Measured properties

As measured, Mg2GeO4 (spinel, Fd-3m, Z = 8) is found to have a cell volume of 561.1 Å³.